DFT results

* Y4NiTeSe2 (#10): r2SCAN+rVV10 total DOS at the Fermi energy calculated with SOC 0.59 per eV per atom
* Sc4HfSb5 (Immm): r2SCAN+rVV10 total DOS at the Fermi energy calculated with SOC 0.25 per eV per atom
* Ni3Ir3Ga2 (#47): DFT (r2SCAN) total DOS at the Fermi energy calculated with SOC 0.60 per eV per atom
* Ti8BiSb2 (#12): DFT (r2SCAN) total DOS at the Fermi energy calculated with SOC 0.55 per eV per atom
* Pd2VTe4 (#12): DFT (r2SCAN) total DOS at the Fermi energy calculated with SOC 0.54 per eV per atom
* Sr3Y3MgTe8 (#166): r2SCAN+rVV10 total DOS at the Fermi energy calculated with SOC 0.24 per eV per atom
* LaTa2Fe3 (P4/mmm): DFT (r2SCAN) total DOS at the Fermi energy calculated with SOC 0.69 per eV per atom, atomization energy per atom with SOC 5.31 eV atom⁻¹
* Ti4W (P21/m): DFT (r2SCAN) total DOS at the Fermi energy calculated with SOC 1.24 per eV per atom, atomization energy per atom with SOC 5.17 eV atom⁻¹
* YAuGe (#44): DFT (r2SCAN) total DOS at the Fermi energy calculated with SOC 0.46 per eV per atom
* Sc6P3TeS2 (#12): DFT (r2SCAN) total DOS at the Fermi energy calculated with SOC 0.38 per eV per atom
* Ti2SbP (P63/mmc): DFT (r2SCAN) total DOS at the Fermi energy calculated with SOC 0.34 per eV per atom
* Au5ZnAl2 (#15): DFT (r2SCAN) total DOS at the Fermi energy calculated with SOC 0.30 per eV per atom
* Pd4SnSb (#62): DFT (r2SCAN) total DOS at the Fermi energy calculated with SOC 0.25 per eV per atom
* SnS (#38): r2SCAN+rVV10 total DOS at the Fermi energy calculated with SOC 0.04 per eV per atom
* Ta4Au (#69): DFT (r2SCAN) total DOS at the Fermi energy calculated with SOC 0.89 per eV per atom
* U2OsC2 (I4/mmm): DFT (r2SCAN) total DOS at the Fermi energy calculated with SOC 0.58 per eV per atom